First-principles data

Cl2 Cs1 K1 O8 in R-3m, #166 | r²SCAN with spin–orbit coupling | r2SCAN+SOC band gap 6.67 eV
AuScTe2 in P21/c | r²SCAN with spin–orbit coupling | r2SCAN+SOC band gap 0.58 eV
Bi1 Cd1 Cl6 Cs1 in P312, #149 | r²SCAN with spin–orbit coupling | r2SCAN+SOC band gap 3.34 eV
O4 Pb1 Zr1 in I41/a, #88 | r²SCAN with spin–orbit coupling | r2SCAN+SOC band gap 2.07 eV
Ga3 Ru1 in P42/mnm, #136 | r²SCAN with spin–orbit coupling | r2SCAN+SOC band gap 0.58 eV
As6 Be2 Ca3 O20 Si2 Ti1 in P-3c1, #165 | r²SCAN with spin–orbit coupling | r2SCAN+SOC band gap 2.93 eV
Al1 Br1 S1 in Pca21, #29 | r²SCAN with spin–orbit coupling | r2SCAN+SOC band gap 4.20 eV
F6 Na1 Rb5 in C2/m, #12 | r²SCAN with spin–orbit coupling | r2SCAN+SOC band gap 6.32 eV
Li1 Na1 O4 Se1 in I-4, #82 | r²SCAN with spin–orbit coupling | r2SCAN+SOC band gap 4.89 eV
C4H10N8O8 in P21/c | r²SCAN with spin–orbit coupling | r2SCAN+SOC band gap 3.66 eV
C2H8AuBrN4S2 in C2/c, #15 | r²SCAN with spin–orbit coupling | r2SCAN+SOC band gap 2.99 eV
F1 H6 N2 Rb1 in C2/c, #15 | r²SCAN with spin–orbit coupling | r2SCAN+SOC band gap 5.11 eV